{"formula": "TaNbN", "sg": "P31m", "xc": "MACE-MPA-0 (machine-learned potential)", "volume of the conventional unit cell (Z = 3) [Å³]": 123.1}
{"formula": "Y2Cu2Se", "sg": "R-3m", "xc": "DFT-HSE06", "unit cell volume (hexagonal axes, Z = 3) [Å³]": 319.2}
{"formula": "Hg2Zn3S2Se3", "sg": "R3m", "xc": "AM05", "unit cell volume (hexagonal axes) [Å³]": 733.6, "number of atoms in the cell": 30, "volume per atom [Å³]": 24.45}
{"formula": "Ga4PAsSb2", "sg": "P3m1", "xc": "DFT-PBEsol", "cell volume V [Å³]": 199.2, "number of formula units Z": 1}